Calculated properties

Sr2Pd6GaP (R-3m) was studied in r2SCAN, where its colour CIELAB (L*) equals 75, its colour CIELAB (a*) equals 2, its colour CIELAB (b*) equals 0.00 and its colour CIELAB (C*) equals 2. Within r2SCAN, Pt4Sn (I4/m) is found to have a colour CIELAB (L*) of 82, a colour CIELAB (a*) of -1, a colour CIELAB (b*) of 8 and a colour CIELAB (C*) of 8. Within r2SCAN, Ta3Mo2Mn (Cmmm) is found to have a colour CIELAB (L*) of 78, a colour CIELAB (a*) of 0.00, a colour CIELAB (b*) of -1 and a colour CIELAB (C*) of 1. Within r2SCAN, BaCa2Pt2 (I4/mmm) is found to have a colour CIELAB (L*) of 69, a colour CIELAB (a*) of 4, a colour CIELAB (b*) of 10 and a colour CIELAB (C*) of 11. Within r2SCAN, Ca2Au5Ga2 (P4/mmm) is found to have a colour CIELAB (L*) of 86, a colour CIELAB (a*) of 1, a colour CIELAB (b*) of 4 and a colour CIELAB (C*) of 4. Y3Pd3Cu2 (Cmcm) was studied in r2SCAN, where its colour CIELAB (L*) equals 76, its colour CIELAB (a*) equals 3, its colour CIELAB (b*) equals 4 and its colour CIELAB (C*) equals 5.